First-principles data

| formula | space group | system | method | remark | result |
|---|---|---|---|---|---|
| tetragonal VNiAl2 | P4/mmm, tetragonal | - | DFT-r2SCAN | - | reflectivity at 450 nm 47 %; reflectivity at 550 nm 50 %; reflectivity at 633 nm 46 %; reflectivity at 650 nm 47 % |
| tetragonal Ra2InO3F | P4/nmm, tetragonal | - | DFT-r2SCAN | - | average volume of radium atoms by Bader partitioning 27.8 Å³; average volume of indium atoms by Bader partitioning 11.9 Å³; average volume of oxygen atoms by Bader partitioning 14.8 Å³; average volume of fluorine atoms by Bader partitioning 16.8 Å³ |
| C18H12CoN2S2 | P21/c | - | r2SCAN+rVV10 | - | shear modulus μ 6.8 GPa; Young's modulus 17.8 GPa; ν 0.32; crystal density 1.85 g/cc; bulk modulus 16.4 GPa; elastic anisotropy (universal index) 2.6 |
| orthorhombic thallium manganese chloride | Pnma, orthorhombic | - | r2SCAN+U+rVV10 | - | Tl 6s electron count per atom (filled states) 1.9; Tl 6s-band center vs. VBM (occupied states) -3.17 eV; Tl 6p electron count per atom (filled states) 0.8; Mn 3d electron count per atom (filled states) 5.2; Mn 3d-band center vs. VBM (occupied states) -2.92 eV; Cl 3p electron count per atom (filled states) 5.6 |
| YNbRh2Sb2 | Pmn21 | - | HSE06+SOC | - | S_undoped(600 K) with DOS scattering 105 μV K⁻¹; S_undoped(900 K) with DOS scattering 97 μV K⁻¹ |
| orthorhombic PrBS3 | Pna2_1, orthorhombic | at a temperature of 600 K | DFT-r2SCAN | - | median mean free path of heat carriers 13 nm; thermal-conductivity-weighted median phonon group velocity 2.6 km s⁻¹; median heat-carrier lifetime 4.4 ps |
| Sb2Se3 | C2/m | temperature: 600, bands: hse06, carriers: electrons, doping: 19 | perturbation theory (r2SCAN) | - | electronic relative permittivity ε_el provided to AMSET 17.7 |
| rhombohedral Ba4NpPu3O12 | R-3, rhombohedral | - | r2SCAN+U | - | formation energy relative to the convex hull 17 meV/atom; crystal density 8.31 g/cc |
| (010) monoclinic Sc5MoN6 surface | C2/m, monoclinic | film thickness 14.0 Å | DFT-PBEsol | - | work function φ 2.56 eV |
| amorphous Al40Ta37Zr18Si5 oxide | - | - | r2SCAN+rVV10 | a learned potential made the glass | volumetric mass density 5.67 g/cc |
| tetragonal CrRu2Ir | P4/mmm, tetragonal | - | DFT-r2SCAN | - | ρλ product along the least favorable axis 5.35 ×10⁻¹⁶ Ω m²; transport spin polarization 16 % |
| RbTl2GeS3 | C2/m | - | r2SCAN+rVV10 | - | effective mass m_n* for electrons 12° away from the c axis 0.60 m_0; effective mass of electrons along the crystallographic b axis 0.64 m_0; m_n* at 12° to the bc-plane normal 1.3 m_0 |
| rhombohedral NiSi64 | R-3m, rhombohedral | - | DFT-r2SCAN | - | bulk elastic modulus 98 GPa |
| rhombohedral Y4Te3 | R-3m, rhombohedral | - | PET-OMAD-S (machine-learned potential) | - | G_Hill 26.14 GPa; Young's modulus (Voigt–Reuss–Hill average) 68.28 GPa; elastic constant C11 89.91 GPa; elastic constant C12 26.41 GPa; elastic constant C13 53.21 GPa; elastic constant C33 91.82 GPa |
| monoclinic PtAu2Cu3 | C2/m, monoclinic | neutral O at an interstitial site, cell size N_atoms = 36 | DFT-PBEsol | - | electronic density of states near the Fermi level (within about 0.4 eV) 0.353 states/eV per atom |
| (103) ThCr2Si2-type BaZn2P2 surface | - | outermost layer Zn, subsurface P | DFT-r2SCAN | - | outward displacement of the outermost Zn atoms relative to the slab centre -0.25 Å |